First-principles data

r²SCAN gives Al2CuBa [Cmcm] a resistivity at 300 K of 27.0 μΩ cm.